Compound  Symmetry  Theory  Static permittivity  experiment
Al₂GaAs₃  No. 9  r2SCANh  10.7  -
bismuth tantalate  No. 36  DFT (PBEsol)  108.4  BiTaO4 (phase not stated): static permittivity 43.5 (ceramic, at microwave frequency)
lanthanum oxytelluride  No. 139  DFT (r2SCAN)  21.4  -
NH₄MnAs₃S₆  No. 146  r2SCAN and PBEsol+U  11.1  -
zinc titanium nitride  No. 156  DFT (PBEsol)  135.8  -
wurtzite zinc oxide  -  HSEsol  8.1  static permittivity 8.84 (compressional-mode transducer orientation)
Se₂S  No. 4  r2SCAN and r2SCAN+rVV10  8.5  -
Na3LiSn2O6  P1  DFT (r2SCAN)  6.7  -